Calculated properties

MgCd₃Cl₈ (R-3m, No. 166) by DFT (r2SCAN) -> unit cell volume (hexagonal axes) 918.4 Å³, number of formula units Z 3
Ta₂Ag₃W₃ (R-3m, No. 166) by PET-OMat-S (machine-learned potential) -> unit cell volume (hexagonal axes, Z = 3) 408.6 Å³
Cs₂SrV₄O₁₂ (P4/mmm, No. 123) by r2SCAN+rVV10 -> cell volume (Z = 1) 346.6 Å³
Na5Cd4Pb11 (P4/mmm) by DFT (r2SCAN) -> unit-cell volume (Z = 1) 548.8 Å³
full-Heusler Fe₂VSn by DFT (r2SCAN) -> unit cell volume 220.3 Å³, number of atoms in the cell 16
MnNi₅ (Amm2, No. 38) by DFT (r2SCAN) -> unit cell volume (12 atoms) 132.3 Å³
AgNbO₃ (silver niobate) (Cmcm, No. 63) by DFT (r2SCAN) -> cell volume V (40 atoms) 484.4 Å³
Sc₂CuO₄ (I4/mmm, No. 139) by MACE-MPA-0 (machine-learned potential) -> unit cell volume (Z = 2) 152.9 Å³
B2NSb (R3m) by PET-OMat-S (machine-learned potential) -> cell volume V (hexagonal axes) 145.6 Å³, number of formula units Z 3, volume per atom 12.13 Å³
Ti₃N (P6₃22, No. 182) by rev-vdW-DF2 -> unit cell volume (Z = 2) 109.4 Å³
Sn₃GeO₆ (R3, No. 146) by rVV10 -> volume of the conventional unit cell (hexagonal axes) 495.4 Å³, number of atoms in the cell 30
Fe6CoGe (C2/m) by DFT (r2SCAN) -> cell volume V (Z = 2) 189.3 Å³